Calculated properties

Formula, Functional, Result
cubic LiGa (100) on top of orthorhombic CaSc2O4 (001), r2SCAN+rVV10, shortest interfacial contact distance 1.80 Å; interfacial dipole 0.73 eV
rhombohedral Y2C (0001) on top of cubic ZnTe (110), r2SCAN+rVV10, shortest interfacial contact distance 2.90 Å; interfacial dipole -0.27 eV
cubic ErMg (100) on top of tetragonal Ba2OTe (001), r2SCAN+rVV10, shortest interfacial contact distance 3.27 Å; interfacial dipole 1.21 eV
cubic TiTc (100) on top of cubic CaTe (100), r2SCAN+rVV10, shortest interfacial contact distance 2.81 Å; interfacial dipole 1.09 eV
"TaN (10-10) (P-6m2) on top of trigonal Te (10-10), coincidence cell 2", r2SCAN+rVV10, shortest interfacial contact distance 2.59 Å; interfacial dipole 0.617 eV
Fm-3m PbF2(110) on Pn-3m Cu2O(110), r2SCAN+rVV10, shortest interfacial contact distance 1.85 Å
cubic YB12 (100) on top of rhombohedral RbLaO2 (10-14), r2SCAN+rVV10, shortest interfacial contact distance 1.39 Å; interfacial dipole 4.01 eV
R-3m HgIn(01-12) on R-3c MgCO3(10-14), r2SCAN+rVV10, shortest interfacial contact distance 2.81 Å; interfacial dipole 0.279 eV
cubic TiN (100) on top of orthorhombic Rh2S3 (100), r2SCAN+rVV10, shortest interfacial contact distance 2.50 Å; interfacial dipole -2.20 eV
cubic Ni3Si (100) on top of cubic AlP (100), r2SCAN+rVV10, shortest interfacial contact distance 2.14 Å; interfacial dipole -1.33 eV
P3221 SiO2(10-10) on P2/c NiWO4(120), r2SCAN+rVV10, shortest interfacial contact distance 1.57 Å
P-6m2 NbN(10-10) on P21/m TiS3(001), r2SCAN+rVV10, shortest interfacial contact distance 3.18 Å; interfacial dipole 0.249 eV
cubic CuAu3 (100) on top of orthorhombic SrBi2Ta2O9 (100), r2SCAN+rVV10, shortest interfacial contact distance 1.93 Å; interfacial dipole -0.71 eV
cubic Pt (100) on top of tetragonal CdSiAs2 (110), r2SCAN+rVV10, shortest interfacial contact distance 2.30 Å; interfacial dipole 1.58 eV
"cubic Ag (111) on top of orthorhombic MgSiN2 (100), coincidence cell 2", r2SCAN+rVV10, shortest interfacial contact distance 2.25 Å; interfacial dipole 0.341 eV
hexagonal MoC (10-10) on top of cubic Li2S (111), r2SCAN+rVV10, shortest interfacial contact distance 2.46 Å; interfacial dipole 1.03 eV
tetragonal Ta2Se (001) on top of tetragonal CuGaTe2 (110), r2SCAN+rVV10, shortest interfacial contact distance 3.49 Å; interfacial dipole -0.172 eV
cubic Yb (111) on top of rhombohedral YOF (0001), r2SCAN+rVV10, shortest interfacial contact distance 2.32 Å; interfacial dipole 0.817 eV
Fm-3m Ca(111) on Pnnm Bi2O2S(021), r2SCAN+rVV10, shortest interfacial contact distance 2.17 Å
trigonal HfTe2 (0001) on top of hexagonal Si3N4 (0001), r2SCAN+rVV10, shortest interfacial contact distance 2.93 Å; interfacial dipole -1.27 eV